Hf12N13 (P-1)
functional: r2SCAN
cell volume V (Z = 1): 298.2 Å³

RhAsTe (P213)
functional: SevenNet-0+D3(BJ) (machine-learned potential)
cell volume V: 233.5 Å³
number of formula units Z: 4

InSc2Lu2N5 (R3m)
functional: PET-OMat-S (machine-learned potential)
cell volume V (hexagonal axes, 30 atoms): 377.4 Å³

Bi2Fe2O7 (P1)
functional: r²SCAN+U
cell volume V: 276.3 Å³
number of formula units Z: 2
volume per atom: 12.56 Å³

NbLaO4 (Cmc2_1)
functional: r²SCAN+D3(BJ)
cell volume V: 324.7 Å³
number of atoms in the cell: 24
volume per atom: 13.53 Å³

ordered LaSb0.75As0.25 (Pm-3m)
functional: r²SCAN+rVV10
cell volume V (8 atoms): 268.4 Å³

Cu2NiLa (P-1)
functional: MACE-MPA-0 (machine-learned potential)
remark: doubtful: it relaxed to a cell whose proportions differ from the given one's by over 8%
cell volume V: 140.8 Å³
number of atoms in the cell: 8

GeBi2Se2Te2 (I-4m2)
functional: LDA
cell volume V: 395.1 Å³
number of formula units Z: 2